Task: estimate the PBEsol+DMFT result for cubic Ba1 Nb1 O6 Pb1 Ta1 (F-43m).
Answer: electronic heat capacity coefficient 12.45 mJ/(mol K²)

Task: estimate the r2SCAN meta-GGA result for monoclinic C3 Cr4 Ti2 Zn3 (C2/c).
Answer: distance to the convex hull 85 meV per atom, atomization energy per atom 4.50 eV/atom, total DOS at the Fermi energy 0.27 per eV per atom, unrenormalized Sommerfeld coefficient γ_0 7.7 mJ/(mol K²) and crystallographic density D_x 6.20 g/cm3

Task: estimate the r2SCAN meta-GGA result for hexagonal Cu1 Hf3 Pd2 Zn3 (P-62m).
Answer: distance to the convex hull 9 meV per atom, atomization energy per atom 4.42 eV/atom, total DOS at the Fermi energy 0.69 per eV per atom, unrenormalized Sommerfeld coefficient γ_0 14.67 mJ/(mol K²), crystallographic density D_x 11.28 g/cm3 and ΔE_f with SOC -0.466 eV/atom

Task: estimate the a learned potential, quasi-harmonic to first order, at constant pressure, without any electrons' part, on a structure that the potential relaxed and DFT didn't result for rhombohedral Mg1 N2 W1 (R3m).
Answer: C_p at 300 K (MLIP) 68.8 J/(mol K)

Task: estimate the PBEsol+DMFT result for the (100) facet of tetragonal Co1 Ir2 Ni1 (I-4m2) (film thickness 7.2 Å).
Answer: electronic heat capacity coefficient 34.720 mJ/(mol K²)

Task: estimate the r2SCAN meta-GGA result for Zr67Y33 metallic glass (remark: a learned potential made the glass; some cells are partly ordered).
Answer: phonon entropy S_ph (T = 300 K) 5.04 k_B per atom and ZPVE 22.1 meV per atom

Q: What does r2SCAN meta-GGA give for monoclinic Ag1 Au1 Ca1 (C2/m)?
A: The distance to the convex hull is 27 meV per atom, the atomization energy per atom is 3.34 eV/atom, the total DOS at the Fermi energy is 0.32 per eV per atom, the unrenormalized Sommerfeld coefficient γ_0 is 2.25 mJ/(mol K²), the crystallographic density D_x is 8.45 g/cm3 and the ΔE_f with SOC is -0.554 eV/atom.

Q: What does r2SCAN meta-GGA give for Pd12Sn3Te (P4/mmm)?
A: The distance to the convex hull is 30 meV per atom, the atomization energy per atom is 4.24 eV/atom, the total DOS at the Fermi energy is 0.31 per eV per atom, the unrenormalized Sommerfeld coefficient γ_0 is 11.8 mJ/(mol K²), the crystallographic density D_x is 11.27 g/cm3 and the ΔE_f with SOC is -0.408 eV/atom.

Task: estimate the r2SCAN+U+rVV10 result for monoclinic Br12 Cu5 Pu1 (C2/m).
Answer: distance to the convex hull 30 meV per atom, total DOS at the Fermi energy 0.28 per eV per atom, unrenormalized Sommerfeld coefficient γ_0 11.9 mJ/(mol K²), crystallographic density D_x 5.46 g/cm3 and ΔE_f with SOC -0.767 eV/atom

Q: What does r2SCAN meta-GGA give for tetragonal As4 Hg1 Mg1 Si2 (I-4)?
A: The constant-volume heat capacity at 50 K is 56.8 J/(mol K), the constant-volume heat capacity at 100 K is 108.0 J/(mol K), the constant-volume heat capacity at 200 K is 160.8 J/(mol K), the constant-volume heat capacity at 298 K is 180.0 J/(mol K), the constant-volume heat capacity at 600 K is 194.4 J/(mol K) and the constant-volume heat capacity at 1000 K is 197.6 J/(mol K).

Q: What does r2SCAN meta-GGA give for Ti3P-type Nb3Si (P42/n)?
A: The phonon entropy S_ph(50 K) is 6.8 J/(mol K), the phonon entropy S_ph(100 K) is 30.0 J/(mol K), the phonon entropy S_ph(200 K) is 76.4 J/(mol K), the phonon entropy S_ph(298 K) is 110.4 J/(mol K), the phonon entropy S_ph(600 K) is 176.0 J/(mol K) and the phonon entropy S_ph(1000 K) is 226.4 J/(mol K).

Q: What does PBEsol+DMFT give for tetragonal Al4 Co1 (I4/m)?
A: The electronic heat capacity coefficient is 6.865 mJ/(mol K²).

Q: What does r2SCAN meta-GGA give for KBe2B3O7 (C2/c)?
A: The constant-volume heat capacity at 50 K is 26 J/(mol K), the constant-volume heat capacity at 100 K is 66 J/(mol K), the constant-volume heat capacity at 200 K is 129 J/(mol K), the constant-volume heat capacity at 298 K is 178 J/(mol K), the constant-volume heat capacity at 600 K is 260 J/(mol K) and the constant-volume heat capacity at 1000 K is 296 J/(mol K).

Task: estimate the r2SCAN+rVV10 result for monoclinic Hf1 Nb1 Se4 (P2/m).
Answer: distance to the convex hull 72 meV per atom, atomization energy per atom 5.25 eV/atom, total DOS at the Fermi energy 0.39 per eV per atom, unrenormalized Sommerfeld coefficient γ_0 5.52 mJ/(mol K²), crystallographic density D_x 6.74 g/cm3 and ΔE_f with SOC -1.204 eV/atom

Q: What does r2SCAN meta-GGA give for cubic Ba2 Mg1 O6 Se1 (Fm-3m)?
A: The constant-volume heat capacity at 50 K is 28 J/(mol K), the constant-volume heat capacity at 100 K is 83 J/(mol K), the constant-volume heat capacity at 200 K is 160 J/(mol K), the constant-volume heat capacity at 298 K is 199 J/(mol K), the constant-volume heat capacity at 600 K is 234 J/(mol K) and the constant-volume heat capacity at 1000 K is 244 J/(mol K).

Task: estimate the PBEsol+DMFT result for tetragonal Al1 Fe1 Sn1 (I4mm).
Answer: electronic heat capacity coefficient 31.08 mJ/(mol K²)

Task: estimate the PBEsol+DMFT result for orthorhombic Al6 Co1 Ga2 (Immm).
Answer: electronic heat capacity coefficient 5.733 mJ/(mol K²)

Q: What does r2SCAN meta-GGA give for orthorhombic Ni3 Pt3 Sc2 (Pmmm)?
A: The distance to the convex hull is 2 meV per atom, the atomization energy per atom is 5.69 eV/atom, the total DOS at the Fermi energy is 0.53 per eV per atom, the unrenormalized Sommerfeld coefficient γ_0 is 9.92 mJ/(mol K²), the crystallographic density D_x is 12.45 g/cm3 and the ΔE_f with SOC is -0.793 eV/atom.

Task: estimate the r2SCAN meta-GGA result for tetragonal C4 Sc3 (P4/mnc).
Answer: constant-volume heat capacity at 50 K 8.4 J/(mol K), constant-volume heat capacity at 100 K 42.0 J/(mol K), constant-volume heat capacity at 200 K 97.3 J/(mol K), constant-volume heat capacity at 298 K 125.3 J/(mol K), constant-volume heat capacity at 600 K 155.4 J/(mol K) and constant-volume heat capacity at 1000 K 166.6 J/(mol K)

Task: estimate the r2SCAN meta-GGA result for tetragonal Mo1 Ni8 (I4/mmm).
Answer: distance to the convex hull 28 meV per atom, atomization energy per atom 4.76 eV/atom, total DOS at the Fermi energy 1.06 per eV per atom, unrenormalized Sommerfeld coefficient γ_0 22.59 mJ/(mol K²) and crystallographic density D_x 9.55 g/cm3

Task: estimate the r2SCAN+U result for rhombohedral B6 Cr1 O18 Sr6 Y1 (R-3).
Answer: constant-volume heat capacity at 50 K 93 J/(mol K), constant-volume heat capacity at 100 K 250 J/(mol K), constant-volume heat capacity at 200 K 435 J/(mol K), constant-volume heat capacity at 298 K 538 J/(mol K), constant-volume heat capacity at 600 K 691 J/(mol K) and constant-volume heat capacity at 1000 K 752 J/(mol K)

Q: What does PBEsol+DMFT give for rhombohedral N2 Ru1 V1 Zr1 (R3m) (cell parameters taken from RuZrNbN2)?
A: The electronic heat capacity coefficient is 33.210 mJ/(mol K²).

Task: estimate the r2SCAN meta-GGA result for ErNi4B (P6/mmm).
Answer: distance to the convex hull 0.0 meV per atom, total DOS at the Fermi energy 0.37 per eV per atom, unrenormalized Sommerfeld coefficient γ_0 5.28 mJ/(mol K²) and crystallographic density D_x 9.57 g/cm3

Task: estimate the PBEsol+DMFT result for the (110) facet of cubic Mn2 Nb1 Zr1 (Fm-3m) (film thickness 6.5 Å).
Answer: electronic heat capacity coefficient 61.36 mJ/(mol K²)

Q: What does r2SCAN+rVV10 give for monoclinic In4 S2 Se3 (C2/m)?
A: The distance to the convex hull is 57 meV per atom, the atomization energy per atom is 3.41 eV/atom, the total DOS at the Fermi energy is 0.22 per eV per atom, the unrenormalized Sommerfeld coefficient γ_0 is 4.59 mJ/(mol K²) and the crystallographic density D_x is 5.76 g/cm3.

Task: estimate the r2SCAN, quasi-harmonic to first order, at constant pressure, with the electrons' part, if any result for tetragonal Nb5Ge3.
Answer: heat capacity at constant pressure at 300 K (r2SCAN) 191.2 J/(mol K)

Task: estimate the r2SCAN meta-GGA result for SmBi2O4Cl (P4/mmm).
Answer: phonon entropy S_ph(50 K) 24.8 J/(mol K), phonon entropy S_ph(100 K) 74.4 J/(mol K), phonon entropy S_ph(200 K) 157.6 J/(mol K), phonon entropy S_ph(298 K) 221.6 J/(mol K), phonon entropy S_ph(600 K) 349.6 J/(mol K) and phonon entropy S_ph(1000 K) 448.8 J/(mol K)

Q: What does r2SCAN meta-GGA give for orthorhombic Na2 O4 Se1 (Fddd)?
A: The phonon entropy S_ph(50 K) is 14.7 J/(mol K), the phonon entropy S_ph(100 K) is 50.4 J/(mol K), the phonon entropy S_ph(200 K) is 114.8 J/(mol K), the phonon entropy S_ph(298 K) is 164.5 J/(mol K), the phonon entropy S_ph(600 K) is 268.8 J/(mol K) and the phonon entropy S_ph(1000 K) is 353.5 J/(mol K).

Task: estimate the r2SCAN meta-GGA result for orthorhombic As1 C1 Ti3 (Cmcm).
Answer: distance to the convex hull 0.0 meV per atom, atomization energy per atom 5.94 eV/atom, total DOS at the Fermi energy 0.46 per eV per atom, unrenormalized Sommerfeld coefficient γ_0 5.45 mJ/(mol K²) and crystallographic density D_x 5.59 g/cm3

Q: What does PBEsol+DMFT give for the (101) surface of CaCoSb2 (P4/nmm) (7.8 Å film)?
A: The electronic heat capacity coefficient is 15.020 mJ/(mol K²).

Task: estimate the PBEsol+DMFT result for orthorhombic Al6 Nb1 Ti1 (Cmmm).
Answer: electronic heat capacity coefficient 6.248 mJ/(mol K²)

Task: estimate the PET-MAD, harmonic, on a structure that the potential relaxed and DFT didn't result for rhombohedral As2 Cu4 P2 Ti1 (R-3m).
Answer: upper-to-lower edge frequency ratio of the lowest phonon band gap (machine-learning potential, 1 if no gap) 1.04, E_ZP (ML potential) 33.4 meV per atom and harmonic lattice entropy at 298 K from ML force field phonons 294.3 J/(mol K)